Computed values

Task: estimate the r²SCAN result for LaMgO$_{6}$RaRu [I-4].
Answer: in-plane electron effective mass m*$_{ab}$ 3.1 m₀ and effective electron mass in the c direction 1.8 m₀